DFT results

Heusler Co2MnSi was studied in AM05, where its volume of the conventional unit cell equals 171.2 Å³ and its number of atoms in the cell equals 16.

Within GGA-PBEsol, Au2 Mg1 S4 Sn1 in I-42m is found to have a volume of the conventional unit cell (Z = 2) of 367.8 Å³.

Within r²SCAN, Bi2 Cu1 Pd8 in C2/m is found to have a volume of the conventional unit cell of 359.3 Å³ and a number of formula units Z of 2.

Mn1 N1 O2 Sr1 in P4/mmm was studied in AM05, where its volume of the conventional unit cell (Z = 1) equals 55.21 Å³ and its volume per atom equals 11.04 Å³.

Cd1 Cl6 Rb2 Sr1 in Fm-3m was studied in PBEsol+D3(BJ), where its volume of the conventional unit cell (40 atoms) equals 1202 Å³.

Within r²SCAN, mawsonite Cu6Fe2SnS8 (remark: not the ground state) is found to have a volume of the conventional unit cell of 305.2 Å³ and a number of atoms in the cell of 17.

Within HSE, ZnAlSbTe in Pmm2 is found to have a volume of the conventional unit cell (4 atoms) of 117.2 Å³ and a volume per atom of 29.30 Å³.

La4GeSi in C2/c was studied in r²SCAN, where its volume of the conventional unit cell equals 725.8 Å³ and its number of formula units Z equals 4.

Within GGA-PBEsol, Au2Si in Fm-3m is found to have a volume of the conventional unit cell of 210.5 Å³ and a number of atoms in the cell of 12.

Within SCAN+rVV10, Ga3 Ge2 Mg3 Pt1 in P-62m is found to have a volume of the conventional unit cell (9 atoms) of 154.6 Å³ and a volume per atom of 17.18 Å³.

InGaAl2Sb4 in Amm2 was studied in PET-OMat-S (machine-learned potential), where its volume of the conventional unit cell (16 atoms) equals 507.4 Å³.

Within GGA-PBEsol, RuPtAl2 in Fmm2 is found to have a volume of the conventional unit cell (64 atoms) of 866.7 Å³.